ZrNiAg in P4/nmm by DFT-r2SCAN -> V$_{zz}$ at the Zr nucleus 3.66 ×10²¹ V/m², η$_Q$(Zr) 0.00, unsigned quadrupole coupling constant (QCC) of Zr 15.6 MHz, highest pure quadrupole resonance frequency of zirconium 4.67 MHz, V$_{zz}$ at the Ni nucleus -1.08 ×10²¹ V/m², η$_Q$(Ni) 0.00
Y$_2$Ir$_2$Ge in C2/c, (010) face by DFT-r2SCAN -> WF 3.55 eV
KIrH$_2$Cl$_8$ in P$\bar{1}$ by r2SCAN+rVV10 -> theoretical E$_g$^dir 0.25 eV, theoretical band-gap energy (incl. SOC) 0.28 eV
ScV3B8 in P6/mmm by DFT-r2SCAN -> real part of the relative permittivity at 633 nm -0.21, imaginary permittivity ε″ at 633 nm 21
BaCu3Ga2 in Cmcm by DFT-r2SCAN -> ε$_2$^inter(0.5 eV) 84, ε$_2$^inter(0.75 eV) 48, ε$_2$^inter(1 eV) 36, ε$_2$^inter(1.25 eV) 28, ε$_2$^inter(1.5 eV) 23, ε$_2$^inter(2 eV) 17
YNpCl$_6$ in C2 by r2SCAN+rVV10 shifted to the HSE06 gap -> RI at 589 nm (close to the ab-plane normal) 1.71, real part of the refractive index at 589 nm with the electric field 5° off the a axis 1.75, index of refraction along b at a wavelength of 589 nm 1.79
CdZn$_4$Se$_4$S in Imm2 by r2SCAN shifted to the HSE06 gap -> theoretical offset of the absorption onset above the band gap 0.04 eV, direct absorption edge (α = 10 μm⁻¹) 3.59 eV, α$_{dir}$(589 nm) 0.00 per μm, ideal PCE at 0.5 μm absorber thickness (direct transitions only) 15.0 %
Ta$_2$W$_3$Ru$_2$ in R$\bar{3}$m by DFT-HSE06 -> average volume per atom 15.7 Å³/atom